- monoclinic Li2ZnSiO4 in Pc, no. 7: HSE computed E_g 6.0 eV
- TlMgTa2O6 in R3, wavelength: 633, thickness: 200: r2SCAN, from the optical spectrum plasma frequency ω_p of the free electrons 1.54 eV
- K3AgBr4 in Pm-3m: GGA-PBEsol formation energy -1.4 eV/atom
- cubic SrS in Fm-3m, no. 225, lattice parameters set to BaS values: PBE+D3(BJ) computed direct gap E_g,dir 2.831 eV; vs measured: unstrained SrS (NaCl structure, Fm-3m): smallest direct gap = 4.83 eV (2 K, at X)
- tetragonal Li3Pt2H3 in I4/mmm, no. 139: r²SCAN ρ_calc 8.68 g/cm3, E_coh per atom 3.37 eV/atom, density of states at the Fermi energy 0.158 per eV per atom
- cubic BaSrFeBiSe6 in F-43m, no. 216: MACE-MPA-0 (machine-learned potential) lowest optical-branch frequency at the BZ center (negative for an imaginary mode) -78.92 cm⁻¹
- monoclinic CaFe2O4 in P21/m, no. 11: r2SCAN+U+rVV10 computed min. direct gap 1.53 eV; vs measured: CaFe2O4 (orthorhombic, Pnma): band gap = 1.9 eV
- rhombohedral TlCuO2 in R-3m, no. 166: r²SCAN ρ_calc 8.15 g/cm3, E_coh per atom 3.57 eV/atom, density of states at the Fermi energy 0.265 per eV per atom
- rhombohedral Ba2Ni3O8 in R-3m, no. 166: r2SCAN+U ρ_calc 5.57 g/cm3, energy relative to competing phases 266 meV/atom
- orthorhombic GeSiH6Br2 in Pmc21, no. 26: r2SCAN+D4 magnetic moment 0.0 Bohr magnetons per atom
- triclinic Al2TaNbN4O2 in P1, no. 1, (001) in-plane biaxial strain of -1%: GGA-PBE volume 16 Å³ per atom
- orthorhombic LuNiSn in Pnma, no. 62: GGA-PBE formation energy -0.6 eV/atom
- monoclinic Ga3Al2P5 in Cm, no. 8: LDA separation of the closest pair of atoms 2.337 Å
- orthorhombic Rb3NbSe2S2 in Fmm2, no. 42: HSE computed E_g 2.9 eV
- tetragonal Mg2HgSSe2 in I-4m2, no. 119: PET-OMat-S (machine-learned potential) volume 27 Å³ per atom
- Cs2CdI2Cl2 in I4/mmm: DD-RSH-CAM with spin-orbit coupling computed energy by which the lowest direct gap exceeds the band gap with the DD-RSH-CAM functional 0.00 eV